{"formula": "Sr2Ca3As4", "sg": "No. 14", "case": "300 K", "xc": "r²SCAN+rVV10", "50% thermal conductivity accumulation frequency [cm-1]": 43, "90% thermal conductivity accumulation frequency [cm-1]": 117}
{"formula": "Rb4La3CeSe8", "sg": "No. 166", "case": "300 K", "xc": "r²SCAN+rVV10", "50% thermal conductivity accumulation frequency [cm-1]": 50, "90% thermal conductivity accumulation frequency [cm-1]": 101}
{"formula": "C2H3K2O5P", "sg": "P21/c", "case": "at 300 K", "xc": "r²SCAN+rVV10", "50% thermal conductivity accumulation frequency [cm-1]": 39, "90% thermal conductivity accumulation frequency [cm-1]": 137}
{"formula": "Al2SbP", "sg": "P-4m2", "case": "at 600 K", "xc": "r²SCAN+rVV10", "50% thermal conductivity accumulation frequency [cm-1]": 63, "90% thermal conductivity accumulation frequency [cm-1]": 138}
{"formula": "Se2S", "sg": "No. 5", "case": "300 K", "xc": "r²SCAN+rVV10", "50% thermal conductivity accumulation frequency [cm-1]": 43, "90% thermal conductivity accumulation frequency [cm-1]": 93}
{"formula": "MnTa2O6", "sg": "No. 60", "case": "600 K", "xc": "r²SCAN+U", "50% thermal conductivity accumulation frequency [cm-1]": 57, "90% thermal conductivity accumulation frequency [cm-1]": 234}
{"formula": "ZnTeO4", "sg": "P2/c", "case": "at 600 K", "xc": "r2SCAN", "50% thermal conductivity accumulation frequency [cm-1]": 73, "90% thermal conductivity accumulation frequency [cm-1]": 382}
{"formula": "YCuMgSe3", "sg": "P21/m", "case": "at 300 K", "xc": "r2SCAN", "50% thermal conductivity accumulation frequency [cm-1]": 36, "90% thermal conductivity accumulation frequency [cm-1]": 143}
{"formula": "BaDy2PdO5", "sg": "P4/mbm", "case": "at 300 K", "xc": "r2SCAN", "50% thermal conductivity accumulation frequency [cm-1]": 62, "90% thermal conductivity accumulation frequency [cm-1]": 297}
{"formula": "ordered FeSe1.5S0.5", "sg": "No. 6", "case": "600 K", "xc": "r2SCAN", "50% thermal conductivity accumulation frequency [cm-1]": 111, "90% thermal conductivity accumulation frequency [cm-1]": 205}
{"formula": "PtSnSe", "sg": "No. 29", "case": "300 K", "xc": "r2SCAN", "50% thermal conductivity accumulation frequency [cm-1]": 46, "90% thermal conductivity accumulation frequency [cm-1]": 86}
{"formula": "ordered Mg0.25Cd0.5Zn0.25Se", "sg": "No. 82", "case": "300 K", "xc": "r²SCAN+rVV10", "50% thermal conductivity accumulation frequency [cm-1]": 28, "90% thermal conductivity accumulation frequency [cm-1]": 73}
{"formula": "Sr2InSbO6", "sg": "P21/c", "case": "at 300 K", "xc": "r2SCAN", "50% thermal conductivity accumulation frequency [cm-1]": 67, "90% thermal conductivity accumulation frequency [cm-1]": 229}
{"formula": "Sr2YFe3O8", "sg": "No. 123", "case": "300 K", "xc": "r²SCAN+U", "50% thermal conductivity accumulation frequency [cm-1]": 77, "90% thermal conductivity accumulation frequency [cm-1]": 348}
{"formula": "BaLaCuTe3", "sg": "No. 62", "case": "300 K", "xc": "r²SCAN+rVV10", "50% thermal conductivity accumulation frequency [cm-1]": 34, "90% thermal conductivity accumulation frequency [cm-1]": 89}
{"formula": "orthorhombic SiSe2", "case": "600 K", "xc": "r²SCAN+rVV10", "50% thermal conductivity accumulation frequency [cm-1]": 104, "90% thermal conductivity accumulation frequency [cm-1]": 218}
{"formula": "ZnIn2Se3S", "sg": "P1", "case": "at 300 K", "xc": "r²SCAN+rVV10", "50% thermal conductivity accumulation frequency [cm-1]": 34, "90% thermal conductivity accumulation frequency [cm-1]": 64}
{"formula": "marcasite-type RuTe2", "case": "300 K", "xc": "r2SCAN", "50% thermal conductivity accumulation frequency [cm-1]": 78, "90% thermal conductivity accumulation frequency [cm-1]": 148}
{"formula": "MgMnSnO4", "sg": "No. 74", "case": "600 K", "xc": "r²SCAN+U", "50% thermal conductivity accumulation frequency [cm-1]": 63, "90% thermal conductivity accumulation frequency [cm-1]": 155}
{"formula": "3R-MoTe2", "case": "300 K", "xc": "r²SCAN+rVV10", "50% thermal conductivity accumulation frequency [cm-1]": 52, "90% thermal conductivity accumulation frequency [cm-1]": 92}
{"formula": "Sr2SnS4", "sg": "No. 40", "case": "300 K", "xc": "r²SCAN+rVV10", "50% thermal conductivity accumulation frequency [cm-1]": 41, "90% thermal conductivity accumulation frequency [cm-1]": 139}
{"formula": "RbKAgF6", "sg": "No. 8", "case": "300 K", "xc": "r2SCAN", "50% thermal conductivity accumulation frequency [cm-1]": 43, "90% thermal conductivity accumulation frequency [cm-1]": 108}
{"formula": "YAsS3", "sg": "No. 40", "case": "600 K", "xc": "r²SCAN+rVV10", "50% thermal conductivity accumulation frequency [cm-1]": 35, "90% thermal conductivity accumulation frequency [cm-1]": 147}
{"formula": "YMoN3", "sg": "No. 15", "case": "300 K", "xc": "r2SCAN", "50% thermal conductivity accumulation frequency [cm-1]": 60, "90% thermal conductivity accumulation frequency [cm-1]": 168}